{"formula": "In3AlN4", "sg": "Pm", "case": "-1.5% biaxial strain in the (100) plane", "xc": "GGA-PBEsol", "hole effective mass (harmonic mean over directions) [m₀]": 0.156, "energy relative to the unstrained structure [meV/atom]": 6.201, "average in-plane stress (σxx + σyy)/2 (tensile > 0) [GPa]": -4.530}